| formula | symmetry | functional | remark | net magnetic moment [μB/formula unit] |
|---|---|---|---|---|
| Zr₄CN | I4₁md, #109 | r2SCAN | - | 0.00 |
| CsCl-type nickel(II) oxide | - | SCAN+rVV10 | not the ground state | 2.0 |
| Pb₂SiO₃Cl₂ | I4/m, #87 | r²SCAN+rVV10 | - | 0.00 |
| AlPO₄ (aluminium phosphate) | Cmcm, #63 | r2SCAN | - | 0.00 |
| potassium sodium lutetium oxide K₄Na₅Lu₉O₁₈ | P3̄m1, #164 | r2SCAN | - | 0.00 |
| delafossite AgFeO2 | R-3m | r²SCAN+U | - | 0.00 |
| rubidium silver fluoride RbAg₂F₇ | C2/c, #15 | r2SCAN | - | 0.00 |
| ilmenite-type ZnSnO3 | R-3 | r2SCAN | - | 0.00 |
| nickel oxide Ni₁₂O₁₃ | R3̄, #148 | HSE06 | the magnetic order is undecided | 0.00 |
| Pd₃P₂S₈ (palladium thiophosphate) | P3̄m1, #164 | PBE | - | 0.00 |
| CaIrO4 | P2/c | r2SCAN | - | 0.00 |
| sodium copper selenide NaCu₆Se₂ | P4/mmm, #123 | r²SCAN+rVV10 | - | 0.00 |
| Zn₂Be₃Si₅N₁₀ | I2₁2₁2₁, #24 | r2SCAN | - | 0.00 |
| NaIr(SO4)2 | C2/m | r²SCAN+rVV10 | - | 0.00 |
| terbium iridium silicide TbIrSi₃ | I4mm, #107 | r2SCAN | 4f moments left out | 0.00 |
| gallium bismuth antimonide Ga₂BiSb₂ | R3m, #160 | r2SCAN | - | 0.00 |